formula; space group; case; theory; result; measured
tetragonal Pb2Cs2Cl3I3; P-4m2; P = 1.5 GPa; PET-MAD-S 1.6 (machine-learned potential); average volume per atom 41.2 Å3/atom; -
CaZrN2; R-3m; -; r2SCAN meta-GGA; "DOS effective mass of electrons mde 0.86 m_0; electron effective mass in the lightest direction 0.31 m_0; effective electron mass mn* in the direction of largest mass 0.32 m_0; vertical energy gap from the conduction band edge to the next band up 4.57 eV; hole DOS mass 0.89 m_0; effective hole mass mh* along the direction of smallest mass 0.43 m_0"; -
tetragonal TaOCl3; P4_2/mnm; -; r²SCAN+rVV10; heat of formation -2.08 eV/atom; TaOCl3 (phase not stated): formation enthalpy -213.3 kcal/mol, or -1.85 eV/atom (298 K)
HfZrC2; P4/mmm; -; DFT (PBEsol); incompressibility 246 GPa; -
corundum (Al2O3); -; -; r2SCAN meta-GGA; "mass per unit volume 3.99 g/cm3; E_compound − E_competing phases -314 meV atom⁻¹; cohesive energy of the solid 6.45 eV/atom"; density 3.9 g/cm³ (trigonal), cohesive energy 731 kcal/mol (corundum)
monoclinic HgCl2; C2/m; -; r²SCAN+D4; heat of formation -0.83 eV/atom; HgCl2 (orthorhombic, Pnma): formation enthalpy -224.3 kJ/mol
tetragonal Ca2Ba2CTe2; I4/mmm; -; r²SCAN+rVV10; "mass per unit volume 4.62 g/cm3; E_compound − E_competing phases 135 meV atom⁻¹; cohesive energy of the solid 4.22 eV/atom; DOS(EF) 0.17 per eV per atom"; -
rhombohedral Zn4RbN3; R-3m; -; r2SCAN meta-GGA; total magnetic moment per atom 0.00 μB per atom; -